Computed values

Crystal  Symmetry  System  Functional  Result
gamma-Si3N4  Fd-3m  -  revTPSS  median energy of optical transitions 10.18 eV
trigonal CsInBiH  No. 156  (0001)-plane biaxial strain: -1%  HSE06  median energy of optical transitions 3.527 eV; ΔE vs. the undeformed cell 1.557 meV/atom; average in-plane stress (σ_xx + σ_yy)/2 (tensile > 0) -0.594 GPa
orthorhombic Bi2SeO6  No. 64  -  r²SCAN  median energy of optical transitions 6.586 eV
orthorhombic Hg3BeS2Se2  No. 35  -  PBEsol  median energy of optical transitions 3.326 eV
orthorhombic GaAlPAs  No. 25  -  TASK  median energy of optical transitions 5.596 eV
tetragonal CsAgCdTe2  No. 119  -  mTASK  median energy of optical transitions 6.136 eV
Mg2Ag4SnGeSe8  C2  -  r2SCAN-L  median energy of optical transitions 4.423 eV
Sc2VAsO8  I-4  -  r²SCAN  median energy of optical transitions 7.219 eV